r2SCAN+rVV10 run on α-Li3N(10-10)/cubic TiPtGe(100) finished: separation work = 1.96 J m⁻², shortest nearest-neighbour distance across the interface = 1.84 Å, interface dipole Δ = -2.88 eV
r2SCAN+rVV10 run on hexagonal close-packed Lu(0001)/cubic ZrRu(111) finished: separation work = 4.29 J m⁻², shortest nearest-neighbour distance across the interface = 2.57 Å, work function difference (Lu minus ZrRu) = -0.456 eV
r2SCAN+rVV10 run on cubic NbN(100)/orthorhombic Mg2SiO4(100) (remark: this method failed a lab check: work of separation) finished: separation work = 1.37 J m⁻²
r2SCAN+rVV10 run on R-3m Ba3P2O8(0001) on R-3c LaAlO3(0001) finished: separation work = 0.920 J m⁻², shortest nearest-neighbour distance across the interface = 2.52 Å, interface dipole Δ = -1.97 eV
r2SCAN+rVV10 run on trigonal SrGeTeO6(11-20)/TiO2(101) [P4_2/mnm] finished: separation work = 1.63 J m⁻², shortest nearest-neighbour distance across the interface = 1.88 Å, interface dipole Δ = -0.140 eV
r2SCAN+rVV10 run on α-W(110)/rhombohedral PdCoO2(01-12) finished: separation work = 3.76 J m⁻², shortest nearest-neighbour distance across the interface = 1.97 Å, work function difference (W minus PdCoO2) = 0.0495 eV
r2SCAN+rVV10 run on trigonal Te(10-10)/cubic PbSe(110) finished: separation work = 0.39 J m⁻², shortest nearest-neighbour distance across the interface = 3.42 Å, interface dipole Δ = -0.32 eV
r2SCAN+rVV10 run on tetragonal CuAlS2(110)/tetragonal Si3Ge(112) [diamond structure (110)] finished: separation work = 1.90 J m⁻², smallest atom-to-atom distance between the two slabs = 2.25 Å
r2SCAN+rVV10 run on spinel MgSc2S4(100)/hexagonal GaN(11-20) finished: separation work = 0.975 J m⁻², shortest nearest-neighbour distance across the interface = 2.02 Å, interface dipole Δ = 0.433 eV
r2SCAN+rVV10 run on tetragonal Ga2AsP(100) [zincblende (110)]/cubic AgBr(100) finished: separation work = 0.76 J m⁻², shortest nearest-neighbour distance across the interface = 2.37 Å, interface dipole Δ = 0.37 eV
r2SCAN+rVV10 run on hexagonal Pt2Si3(0001)/monoclinic La2SiO5(100) (remark: this method failed a lab check: work of separation) finished: separation work = 1.44 J m⁻²
r2SCAN+rVV10 run on orthorhombic LaFeO3(100)/cubic ZnSe(110) finished: separation work = 1.20 J m⁻², shortest nearest-neighbour distance across the interface = 1.99 Å, interface dipole Δ = -1.51 eV